Computed values

## InTiPd2 [P4/mmm]
r²SCAN results
unit-cell volume (4 atoms): 66.80 Å³
volume per atom: 16.70 Å³

## WMgLaNaO6 [P21]
r²SCAN results
unit cell volume: 240.4 Å³
number of formula units Z: 2

## RuPtCo2Si4 [Pm]
PET-OMat-S (machine-learned potential) results
cell volume: 104.6 Å³
number of atoms in the cell: 8

## In4RhLa3 [Im-3m]
GGA-PBEsol results
unit cell volume (16 atoms): 424.4 Å³

## LiO4Cl [I-42m]
LDA results
conventional cell volume: 127.6 Å³
number of atoms in the cell: 12
volume per atom: 10.63 Å³

## SrSc34O5N30 [I4/m]
r²SCAN results
unit-cell volume (140 atoms): 1604 Å³

## Ba2(AsO4)F [I-42d]
r²SCAN results
unit cell volume: 583.4 Å³
number of atoms in the cell: 32

## rock-salt KBr [Fm-3m]
r2SCAN0 results
unit cell volume: 287.2 Å³
number of formula units Z: 4

## Ca4PtAg2 [R-3m]
r²SCAN results
unit-cell volume (hexagonal axes): 564.3 Å³
number of formula units Z: 3
volume per atom: 26.87 Å³

## L12 Fe3Ge
revTPSS results
unit-cell volume (Z = 1): 46.12 Å³

## SnSi3 [R3]
PET-OMat-S (machine-learned potential) results
volume of the unit cell (hexagonal axes): 853.7 Å³
number of formula units Z: 9

## double perovskite TaHoEu2O6
PBE+U results
conventional cell volume: 285.8 Å³
number of formula units Z: 2